Calculated properties

- delta-tantalum(III) nitride: vdW-DF3-opt2 unit cell volume 85.04 Å³, number of formula units Z 4
- C2 Cr4 Ga1 Zn1 (P6̄m2, #187): DFT (r2SCAN) unit cell volume (8 atoms) 95.60 Å³